{"formula": "BaCa2Si3O9", "sg": "P-1", "case": "La on Ca's site, site 2i at 0.27 0.22 0.49", "xc": "r2SCAN with HSE06 band edges", "remark": "further charges may be stable", "unpaired electron count at charge +1": 0.00, "unpaired electron count at charge 0": 1}
{"formula": "Ir1 Ni1 Rh1 Ta1", "sg": "Pmmm", "case": "cell parameters taken from HfIrRhNi", "xc": "r2SCAN", "magnetization M [μB per atom]": 0.17}
{"formula": "La2 O7 Ti2", "sg": "C2/m", "case": "temperature: 600 K", "xc": "r2SCAN", "frequency below which phonons contribute 50% of κ_L [1/cm]": 58, "frequency below which phonons contribute 90% of κ_L [1/cm]": 329}
{"formula": "Ag1 Ge2 Sc2", "sg": "P4/mbm", "xc": "r2SCAN", "reflectance at a wavelength of 450 nm [%]": 46, "reflectance at a wavelength of 550 nm [%]": 46, "reflectance at a wavelength of 633 nm [%]": 46, "reflectance at a wavelength of 650 nm [%]": 46}
{"formula": "Eu5 Nb4 O15", "sg": "P3̄m1", "xc": "r2SCAN", "formation enthalpy [eV per atom]": -3.18}
{"formula": "F7 La1 Pt1", "sg": "P2₁/c", "xc": "r2SCAN", "m*_DOS (electrons) [m_0]": 16, "effective density of states for electrons at T = 300 K [cm^-3]": 1.6e+21, "E_CB2 − E_CB1 [eV]": 0.00, "hole effective mass [m_0]": 9.0, "density of states effective mass of holes [m_0]": 16, "N_V (300 K) [cm^-3]": 1.6e+21}
{"formula": "La2 Pt9 Zn1", "sg": "Cmmm", "xc": "r2SCAN", "real part ε_1 of the complex permittivity for 633 nm light": -3.6, "imaginary part of the dielectric constant at a wavelength of 633 nm": 24}
{"formula": "P in place of Si at the interface of TiSi(010) on Si(110)", "case": "1.59×10¹⁴ per cm²", "xc": "r2SCAN", "remark": "the contact is strongly strained; an idealized interface; this method failed its lab check", "energy difference ΔE (Si site in the bulk-like region of TiSi minus main interfacial site) [eV]": 0.12}